tetraboron carbide (B4C) (Cm, No. 8), (001) surface, outermost layer 2 B, subsurface 2 B, 2 B and B | r²SCAN | WF 5.73 eV
V3Se (Pm-3n, No. 223) | HSE06 | atomic volume 12.7 A^3/atom
2H-copper scandium oxide (P6_3/mmc, No. 194), O 1s core level | HSE06 | E_B measured from E_VBM 528.29 eV
MgNiPd6 (P4/mmm, No. 123) | r²SCAN | E_form -0.21 eV per atom
La3RhGe (Pnma, No. 62) | r²SCAN | d_NN(La–Rh) 2.85 Å | d_NN(La–Ge) 3.15 Å
VRh6Pt (P4/mmm) | r²SCAN | plasma energy ħω_p 5.94 eV | square root of the mean-square Fermi velocity 4.20 ×10⁵ m/s | λ × ρ_0 6.48 ×10⁻¹⁶ Ω m² | smallest intraband plasma frequency 5.78 eV | max. plasma freq. 6.02 eV | ρ_0λ along the best axis 6.32 ×10⁻¹⁶ Ω m²
CaPuO2Br (P21/m) | r²SCAN | energy separation to the next valence band of the same spin 0.00 eV
indium(III) phosphide (InP), As hopping between interstitial positions, singly positive | r²SCAN (remark: The lowest form's or the saddle's largest moves, in the smaller cell and then in HSE06, add up to over 0.8 Å, so HSE06's value is less sure) | barrier to long-range migration in 3D 0.69 eV